Computed values

PBEsol gives AgPbF6 [P-1] (using the AgSnF6 cell parameters) a lowest zone-center optical phonon frequency (negative if imaginary) of 81.27 1/cm.
PET-MAD-S 1.6 (machine-learned potential) gives Cd2ZnS2Se [P3m1] (at 4.5 GPa) a lowest zone-center optical phonon frequency (negative if imaginary) of 24.23 1/cm.
rVV10 predicts that NiPTe [P3m1] has a lowest zone-center optical phonon frequency (negative if imaginary) of 117.7 1/cm.
PET-OMat-S (machine-learned potential) gives Cd2AlPN4 [Pmn2_1] a lowest zone-center optical phonon frequency (negative if imaginary) of 77.77 1/cm.
HSE06 gives VCr3B2 [Fmm2] a lowest zone-center optical phonon frequency (negative if imaginary) of -149.7 1/cm.
PET-OMat-S (machine-learned potential) gives BaEu4Cd [P4/mmm] a lowest zone-center optical phonon frequency (negative if imaginary) of 29.85 1/cm.
PBEsol gives Li3AgCl4 [R3m] ((0001) in-plane biaxial strain of -1%) a lowest zone-center optical phonon frequency (negative if imaginary) of 22.63 1/cm, a mean electronic dielectric constant ε_∞ of 2.890, a directionally averaged long-wavelength refractive index of 1.700 and an optical anisotropy Δn (n_e − n_o) of -0.006.
HSE06 predicts that SrRuIrGa2 [I-4m2] has a lowest zone-center optical phonon frequency (negative if imaginary) of 62.37 1/cm.
PBEsol gives TaMo3 [Fm-3m] a lowest zone-center optical phonon frequency (negative if imaginary) of 191.7 1/cm.
r2SCAN gives La2TiNbGe2 [P-4m2] ((001) in-plane biaxial strain of -1%) a lowest zone-center optical phonon frequency (negative if imaginary) of 78.65 1/cm.
PET-OMat-S (machine-learned potential) gives Cu2GeS4 [I-42m] a lowest zone-center optical phonon frequency (negative if imaginary) of 99.05 1/cm.
r2SCAN predicts that Cu2GeS2Te [Imm2] (uniaxially strained by -1% along [010]) has a lowest zone-center optical phonon frequency (negative if imaginary) of 67.06 1/cm.
SevenNet-l3i5 (machine-learned potential) gives LiLaSe2 [R-3m] a lowest zone-center optical phonon frequency (negative if imaginary) of 65.08 1/cm.
SevenNet-0+D3(BJ) (machine-learned potential) predicts that CaReF6 [R-3m] (using the SrReF6 cell parameters) (remark: doubtful: it relaxed to a cell whose proportions differ from the given one's by over 8%) has a lowest zone-center optical phonon frequency (negative if imaginary) of -110.5 1/cm.
PBEsol predicts that MgSn3 [Pm-3m] has a lowest zone-center optical phonon frequency (negative if imaginary) of 44.27 1/cm.
vdW-DF3-opt2 gives ZrRuNiAl [F-43m] a lowest zone-center optical phonon frequency (negative if imaginary) of 167.9 1/cm.